| compound | symmetry | method | frequency of the strongest IR mode [cm^-1] | highest infrared intensity among the vibrational modes [km/mol] | summed IR intensity ΣI_IR [km/mol] | ωLO,max [cm^-1] |
|---|---|---|---|---|---|---|
| AgAlTeS | No. 9 | r2SCAN+rVV10 and r2SCAN | 429 | 398 | 1301 | 466 |
| silver ruthenium oxide Ag₂Ru₂O₇ | No. 12 | r2SCAN and HSE06 | 638 | 2571 | 8381 | 866 |
| Ge₃As₄ | No. 215 | r²SCAN | 279 | 481 | 677 | 285 |
| chalcopyrite-type LiPN₂ | - | r²SCAN | 1012 | 1470 | 4746 | 1181 |
| antifluorite K₂O | - | r²SCAN | 215 | 887 | 887 | 354 |
| VTe | P4/nmm | r2SCAN+U+rVV10 and PBEsol+U | 199 | 31.2 | 59.2 | 260 |
| LaBiO3 | R-3 | r²SCAN | 200 | 1941 | 5225 | 604 |
| MnPO₄ | No. 62 | r2SCAN+U and HSE06 | 925 | 1470 | 6123 | 1212 |
| Ba6PtRu2O12Cl2 | P-3m1 | r2SCAN and HSE06 | 627 | 5622 | 13881 | 775 |
| Bi₄O₃(BO₃)₂ | No. 14 | r²SCAN | 1254 | 2346 | 16035 | 1330 |
| pyrostilpnite (Ag₃SbS₃) | - | r²SCAN | 321 | 205 | 1543 | 346 |
| barium aluminum hydride Ba₂AlH₇ | No. 15 | r²SCAN | 746 | 4630 | 19468 | 1552 |
| barium lanthanum aluminum oxide BaLaAlO₄ | No. 19 | r²SCAN | 728 | 539 | 5415 | 808 |
| NiCo4VS8 | R3m | r2SCAN+U and HSE06 | 238 | 232 | 1699 | 445 |
| MgAl10O16 | R3m | r²SCAN | 489 | 3617 | 20413 | 927 |
| indium sulfide InS | No. 58 | r²SCAN | 229 | 289 | 806 | 322 |
| strontium aluminum phosphide Sr₃Al₂P₄ | No. 15 | r²SCAN | 385 | 965 | 5086 | 429 |
| cesium copper zirconium selenide CsCuZrSe₃ | No. 63 | r2SCAN+rVV10 and r2SCAN | 99 | 1032 | 2527 | 248 |
| Cu₃Ga₃SiSe₈ | No. 81 | r²SCAN | 417 | 554 | 2802 | 423 |
| gadolinium niobium oxide Gd₃NbO₇ | No. 2 | r2SCAN and PBEsol | 300 | 1113 | 13941 | 697 |
| Ca(BF₄)₂ | No. 12 | r²SCAN | 967 | 1472 | 4959 | 1284 |
| BiInTeO₆ | No. 163 | r²SCAN | 374 | 1927 | 8766 | 687 |
| KCd(NO₂)₃ | No. 146 | r²SCAN | 1297 | 1509 | 3198 | 1396 |
| zinc beryllium oxide Zn₃BeO₄ | No. 31 | r²SCAN | 649 | 848 | 4762 | 811 |
| Bi₇O₅F₁₁ | No. 5 | r²SCAN | 161 | 1243 | 13458 | 617 |
| Ag2MgSnS4 | I-4 | r²SCAN | 319 | 716 | 2118 | 384 |
| ScMo₂O₇F | No. 13 | r²SCAN | 550 | 3140 | 13400 | 999 |
| cesium potassium nickel fluoride Cs₂KNiF₆ | No. 139 | r2SCAN+U and HSE06 | 448 | 706 | 1642 | 642 |
| Sr2YWO6 | P21/c | PBEsol+U | 546 | 1415 | 10806 | 711 |
| calcium chromium niobium oxide Ca₂CrNbO₆ | No. 14 | r2SCAN+U and HSE06 | 557 | 1601 | 13368 | 790 |
| CaMnTi(PO₄)₃ | No. 9 | r2SCAN+U and HSE06 | 921 | 2142 | 21945 | 1260 |
| SbTeI | No. 12 | r2SCAN+rVV10 and r2SCAN | 46 | 336 | 684 | 179 |